Simulation summary

MgHgZn<sub>2</sub>S<sub>4</sub> in R3m / PBEsol / bulk modulus B 66 GPa
TmScIn in P6<sub>3</sub>/mmc / r2SCAN / bulk modulus B 66 GPa
Pt<sub>3</sub>O<sub>8</sub> in R-3, +2% biaxial strain in the (0001) plane, other dimensions held / r2SCAN / average distance from each atom to its closest neighbor 1.957 Å / smallest first-neighbour distance of oxygen 1.931 Å / first-shell O bond distance (max.) 2.075 Å
Rb<sub>2</sub>CuP in Cmcm / r2SCAN+rVV10 / E<sub>hull</sub> 0.0 meV per atom / energy of cohesion 2.73 eV per atom / calculated density 3.88 g/cm3